Computed values

r²SCAN predicts that orthorhombic CeNiSn [Pnma] has a density of states at the Fermi level of 1.05 per eV per atom.